Computed values

We ran r²SCAN on monoclinic Rb$_{2}$SrSn$_{2}$Se$_{4}$ (space group No. 12) and found that its cell volume is 600.9 Å³, its number of atoms in the cell is 18 and its volume per atom is 33.38 Å³.